We ran r2SCAN on B2 IrGa and found that its Raman efficiency dS/dΩ of the most intense line is 0 ×10⁻⁹ per cm per sr and its Raman efficiency summed over all modes is 0 ×10⁻⁹ per cm per sr.
We ran r2SCAN on L12 NbZn3 (#221) and found that its Raman efficiency dS/dΩ of the most intense line is 0 ×10⁻⁹ per cm per sr and its Raman efficiency summed over all modes is 0 ×10⁻⁹ per cm per sr.
When tetragonal Fe2AlGe (#123) is calculated with r2SCAN, the Raman efficiency dS/dΩ of the most intense line is 0 ×10⁻⁹ per cm per sr and the Raman efficiency summed over all modes is 0 ×10⁻⁹ per cm per sr.